formula  space group  method  result
YbNiH3  Pm-3m  r2SCAN  unit cell volume 42.30 Å³; number of formula units Z 1; volume per atom 8.460 Å³
Ce5Ta2O12  C2/m  r²SCAN+U  conventional cell volume 578.7 Å³; number of formula units Z 2; volume per atom 15.23 Å³
Mn2P  Cmcm  r2SCAN  cell volume 153.4 Å³; number of atoms in the cell 12
Mg2WO5  Cmcm  PET-OMat-S (machine-learned potential)  volume of the unit cell (Z = 4) 402.8 Å³